Computed values

r2SCAN meta-GGA gives SrNi2Ge [P63/mmc] a K0 of 81 GPa.
DD-RSH-CAM predicts that an O vacancy defect in o'-diphosphorus pentoxide (8d: 0.13, 0.0, 0.29) has a (2+/0) CTL above the VBM of 4.87 eV, a (2+/0) CTL below the CBM of 5.35 eV, a (0/2−) CTL above the VBM of 6.95 eV and a (0/2−) CTL below the CBM of 3.28 eV.